First-principles data

orthorhombic Ba₂BeP₂ (Ibam, No. 72) by r2SCAN+rVV10 -> n(Ba 5p) per atom summed over filled states 5.9, centre of gravity of the occupied Ba 5p states with respect to the top of the valence band -13.31 eV, n(P 3p) per atom summed over filled states 4.5, centre of gravity of the occupied P 3p states with respect to the top of the valence band -1.77 eV
cubic yttrium oxide (Ia3̄, No. 206), N-on-O substitution (N_{O}) by HSE06 (remark: shallow levels aren't counted) -> upper limit of the stable charge-state range 4 e, lowest charge at which the defect is stable -1 e
monoclinic TlSbF₄ (P2₁/c, No. 14) by r²SCAN -> frequency of the strongest IR mode 247 cm⁻¹, intensity of the strongest IR band 250 km/mol, sum of IR intensities 1867 km/mol, maximum polar LO phonon wavenumber 556 cm⁻¹
orthorhombic MgHfZrIn (Pmma, No. 51), (1+1) SL by PET-OMAD-S (machine-learned potential) -> volume per atom 20.9 Å^3/atom